Simulation summary

ST12 germanium was studied in HSE06 hybrid DFT, where its unit-cell volume equals 249.4 Å³ and its number of atoms in the cell equals 12.
Within r2SCAN meta-GGA, orthorhombic YCo₂NiZn₂ [Cmmm, No. 65] is found to have a unit-cell volume of 178.0 Å³ and a number of formula units Z of 2.
Within r2SCAN+SOC, A15 V₃Au is found to have a unit-cell volume (8 atoms) of 113.0 Å³ and a volume per atom of 14.13 Å³.
Within r2SCAN meta-GGA, tetragonal ZrCoZn₅ [P4/mmm, No. 123] is found to have a unit-cell volume (Z = 1) of 109.1 Å³.
monoclinic Al₈C₃Sn₃ [C2/m, No. 12] was studied in GGA-PBE, where its unit-cell volume (Z = 2) equals 504.5 Å³ and its volume per atom equals 18.02 Å³.
Within r2SCAN+U, monoclinic chromous orthosilicate [C2/c, No. 15] is found to have a unit-cell volume of 317.8 Å³ and a number of formula units Z of 4.
RaAuSF [P4/nmm] was studied in HSE06 hybrid DFT, where its unit-cell volume (8 atoms) equals 177.6 Å³.
Within GGA-PBE, hexagonal pentatantalum trisilicide [P6₃/mcm, No. 193] is found to have a unit-cell volume (Z = 2) of 258.6 Å³.
tetragonal Nb₂WAu₂ [I4/mmm, No. 139] was studied in DFT-LDA, where its unit-cell volume equals 165.1 Å³ and its number of formula units Z equals 2.
Se [P3121] was studied in DFT-LDA, where its unit-cell volume (3 atoms) equals 69.08 Å³.
tetragonal Ni₄GaAl₃ [P4/mmm, No. 123] was studied in PET-OMat-S (machine-learned potential), where its unit-cell volume (8 atoms) equals 96.73 Å³.
trigonal SrPbCu₂P₂ [P-3m1, No. 164] was studied in BEEF-vdW, where its unit-cell volume (6 atoms) equals 126.2 Å³.